DFT results

GGA-PBEsol predicts that Mn3Si (space group P63/mmc) (remark: not the ground state) has a min. optical phonon freq. at Γ (imag. as negative) of 144.1 cm⁻¹.
diffusion Monte Carlo on cohesion (with LDA's fixed nodes) predicts that tellurium(IV) fluoride (TeF4) (space group P2_12_12_1) has an atomisation energy per atom calculated with diffusion QMC of 3.20 eV/atom.
r2SCANh gives SnAs (space group Pbam) a theoretical smallest direct band-gap energy Eg,dir of 1.79 eV, a ρ of 4.76 g cm⁻³ and an energy above the lowest-energy combination of other phases of 8 meV per atom.
r2SCAN+rVV10 gives ZrS2 on Mo0.25W0.75S2 an interlayer adhesion energy of 15.9 meV/Å^2, a vdW gap width of 3.31 Å and an interface dipole Δ of 0.0702 eV.
r2SCAN + spin-orbit coupling predicts that HfTiSe4 (space group P2/m) (remark: The undoped crystal's own electrons and holes change the coefficient by 10 μV/K or more up to 10¹⁹ per cm³ at 300 K, up to 10²⁰ at 600 K and up to 10²⁰ at 900 K, and the second set's often at heavier doping and lower temperature too. Those values hang on the overlap, and on giving electrons and holes the same relaxation time. r2SCAN can close a real gap. HSE06 gives these bands a gap of 0.27 eV) has a 300 K undoped thermopower along the axis of third-highest σ of 4 uV/K, a 600 K undoped thermopower along the axis of third-highest σ of 109 uV/K and a 900 K undoped thermopower along the axis of third-highest σ of 140 uV/K.
DD-RSH-CAM gives F_{Se} in Te2Se (space group P6_3mc) an E(1+/0) - E_VBM of 0.70 eV and an E_CBM - E(1+/0) of 0.00 eV.
r²SCAN gives MgAu8Ga2 (space group P-1) an average QTAIM charge of Mg of 1.65 e, an average QTAIM charge of Au of -0.40 e and an average QTAIM charge of Ga of 0.78 e.
r²SCAN gives Ag2Al (space group P2_1/m) a N(EF) of 0.25 per eV per atom.
a dielectric-dependent hybrid + spin-orbit coupling predicts that Pb0.5Sr0.5SnO3/Y0.5La0.5ScO3, coherently strained to (001)-oriented KTaO3 (remark: this method failed a lab check: barrier for electrons) has a CBO (Y0.5La0.5ScO3 − Pb0.5Sr0.5SnO3) of 2.424 eV.
r²SCAN gives LiNbF6 (space group R-3) a formation enthalpy of -3.40 eV/atom.
r2SCAN+rVV10 gives tetragonal Ta2Ni(110)/monoclinic CaGa4O7(20-1) a shortest interatomic distance across the interface of 1.94 Å and an interface dipole Δ of 0.49 eV.
r²SCAN predicts that GdZnAsO (space group P4/nmm) has a vibrational free energy F_vib at T = 50 K of 37 meV per atom, a vibrational free energy F_vib at T = 100 K of 34 meV per atom, a vibrational free energy F_vib at T = 200 K of 15 meV per atom, a vibrational free energy F_vib at T = 298 K of -13 meV per atom, a vibrational free energy F_vib at T = 600 K of -141 meV per atom and a vibrational free energy F_vib at T = 1000 K of -369 meV per atom.